Calculated properties

| Formula | Symmetry | Method | Remark | Bulk/shear modulus ratio | P-wave velocity VP [km/s] | Transverse elastic wave velocity vt [km/s] | Average elastic wave velocity vm [km/s] | Characteristic Debye temperature Θ [K] | Minimum lattice contribution to the thermal conductivity [W/(m K)] |
|---|---|---|---|---|---|---|---|---|---|
| SnSbSe3 | R3m | r²SCAN+rVV10 | metallic, and in good metals electrons carry most of the heat | 3.24 | 3.03 | 1.42 | 1.59 | 159 | 0.37 |
| KPb2Br5 | I4/mcm | r²SCAN+rVV10 | - | 1.81 | 2.57 | 1.45 | 1.61 | 153 | 0.31 |
| tetragonal YRuSb2 | P4/nmm | r2SCAN | metallic, and in good metals electrons carry most of the heat | 1.79 | 4.42 | 2.50 | 2.78 | 291 | 0.65 |
| cubic YInF6 | Fm-3m | r2SCAN | - | 2.60 | 6.15 | 3.10 | 3.48 | 387 | 0.96 |
| cubic antiperovskite Mg3PN | - | r2SCAN | - | 1.17 | 8.86 | 5.60 | 6.16 | 756 | 1.9 |
| Sc3GaTe2 | C2/m | r2SCAN | metallic, and in good metals electrons carry most of the heat | 1.69 | 4.68 | 2.69 | 2.99 | 307 | 0.67 |
| monoclinic C11H18N4S3 | P2_1 | r²SCAN+rVV10 | - | 2.04 | 3.49 | 1.90 | 2.12 | 299 | 0.91 |
| orthorhombic LaPtZn2Ga | Imm2 | r2SCAN | metallic, and in good metals electrons carry most of the heat | 4.19 | 3.70 | 1.57 | 1.78 | 196 | 0.52 |